hexagonal Ti4P3S [P6_3/mmc] | r²SCAN | volume of the conventional unit cell (Z = 2) 248.0 Å³ | volume per atom 15.50 Å³
orthorhombic PtNiSi2 (platinum nickel silicide) [Pmn2_1] | MACE-MPA-0 (machine-learned potential) | volume of the unit cell 110.4 Å³ | number of atoms in the cell 8
tetragonal Ca-Rh compound Ca2Rh [I4/mmm] | PBEsol | volume of the conventional unit cell 155.6 Å³ | number of atoms in the cell 6
monoclinic Ga4In2N3Sb3 [Cm] | PET-MAD-S 1.6 (machine-learned potential) | unit-cell volume 483.1 Å³ | number of atoms in the cell 24
LaAuZn2In [I-4m2] | PBEsol | unit cell volume (10 atoms) 207.9 Å³
trigonal Li-Mg-Rh-Pd compound LiMgRhPd [P3m1] | r²SCAN | volume of the conventional unit cell (Z = 1) 58.24 Å³
orthorhombic ordered Zr0.75Ti1.25N [Imm2] | PET-OMat-S (machine-learned potential) | volume of the conventional unit cell (24 atoms) 332.6 Å³ | volume per atom 13.86 Å³
cubic Cr-Fe compound Cr3Fe [Pm-3n] | r²SCAN (remark: doubtful) | volume of the conventional unit cell 88.20 Å³ | number of formula units Z 2 | volume per atom 11.02 Å³
U2NiC3 [P4/nmm] | r²SCAN | unit-cell volume 152.8 Å³ | number of atoms in the cell 12
Y2Pt6P [R-3m] | PBEsol | conventional cell volume (hexagonal axes, 27 atoms) 460.7 Å³
tetragonal SrAg2S2 (strontium silver sulfide) [I4_1/amd] | HSE06 | unit cell volume 485.9 Å³ | number of formula units Z 4 | volume per atom 24.30 Å³
rhombohedral CaAl2As2 (calcium aluminum arsenide) [R-3m] | SevenNet-0 (machine-learned potential) | unit-cell volume (hexagonal axes) 356.0 Å³ | number of formula units Z 3
hexagonal La3IrCuNiAl3 [P-62m] | PBEsol | cell volume V 362.7 Å³ | number of atoms in the cell 18
δ-AuSn [P6_3/mmc] | HSE06 | unit-cell volume (4 atoms) 92.00 Å³
orthorhombic Rb-Li-Bi compound Rb2LiBi [Cmcm] | HSE06 | conventional cell volume 666.3 Å³ | number of atoms in the cell 16 | volume per atom 41.64 Å³
tetragonal Sr-Hf-Ir-Al compound SrHfIr2Al [I-4m2] | r²SCAN | unit-cell volume (Z = 2) 207.6 Å³